With r²SCAN, we obtain for LaNi₂Rh₃ in P6/mmm an energy above hull of 6 meV/atom, a cohesive energy of 5.29 eV/atom, a states at Fermi level of 0.94 per eV per atom, an unenhanced Sommerfeld coefficient of 13.26 mJ/(mol K²) and a density of 9.78 g/cm³.
Calculations on RbNi(SO₃)₂ in R-3 with r2SCAN+U yield an energy above hull of 236 meV/atom, a states at Fermi level of 0.03 per eV per atom, an unenhanced Sommerfeld coefficient of 0.6 mJ/(mol K²) and a density of 3.37 g/cm³.
With r²SCAN, we obtain for Sc₈C₃N in R-3m an energy above hull of 0.0 meV/atom, a cohesive energy of 5.79 eV/atom, a states at Fermi level of 0.41 per eV per atom, an unenhanced Sommerfeld coefficient of 11.6 mJ/(mol K²) and a density of 3.30 g/cm³.
With r2SCAN+rVV10, we obtain for amorphous In50Hf30Ga20 oxide (remark: a learned potential made the glass) a vibrational entropy at 300 K of 2.59 k_B per atom and a zero-point energy of 64.2 meV/atom.
With PBEsol+DMFT, we obtain for Ti₂Si in I4/mcm an electronic heat capacity coefficient γ of 4.053 mJ/(mol K²).
With r²SCAN, we obtain for Zr₈Co₃Cu in C222 an energy above hull of 50 meV/atom, a cohesive energy of 5.44 eV/atom, a states at Fermi level of 1.04 per eV per atom, an unenhanced Sommerfeld coefficient of 29.5 mJ/(mol K²) and a density of 7.22 g/cm³.
With r2SCAN+rVV10, we obtain for a-SiC₄ (mass density 2.629 g cm⁻³) (remark: a learned potential made the glass) a vibrational entropy at 300 K of 0.932 k_B per atom and a zero-point energy of 138 meV/atom.
With PBEsol+DMFT, we obtain for orthorhombic TaNi₃ ([100] axis strained uniaxially by -2%) an electronic heat capacity coefficient γ of 6.580 mJ/(mol K²).
Calculations on BaB₂Se₆ in Cmce with r²SCAN yield a vibrational entropy (50 K) of 61.2 J/(mol K), a vibrational entropy (100 K) of 135.0 J/(mol K), a vibrational entropy (200 K) of 239.4 J/(mol K), a vibrational entropy (298 K) of 313.2 J/(mol K), a vibrational entropy (600 K) of 457.2 J/(mol K) and a vibrational entropy (1000 K) of 568.8 J/(mol K).
Calculations on Zr₂Ru in Cmcm with r²SCAN yield an energy above hull of 29 meV/atom, a cohesive energy of 6.34 eV/atom, a states at Fermi level of 0.68 per eV per atom, an unenhanced Sommerfeld coefficient of 4.83 mJ/(mol K²) and a density of 8.23 g/cm³.
Calculations on Ti₂Co₃Ga in P-3m1 with r²SCAN yield an energy above hull of 8 meV/atom, a cohesive energy of 4.87 eV/atom, a states at Fermi level of 0.32 per eV per atom, an unenhanced Sommerfeld coefficient of 4.50 mJ/(mol K²) and a density of 7.53 g/cm³.
With r²SCAN, we obtain for LiYPtGe₂ in I-4m2 an energy above hull of 0.0 meV/atom, a cohesive energy of 4.71 eV/atom, a states at Fermi level of 0.29 per eV per atom, an unenhanced Sommerfeld coefficient of 3.45 mJ/(mol K²), a density of 8.21 g/cm³ and a formation energy with spin-orbit coupling of -0.877 eV/atom.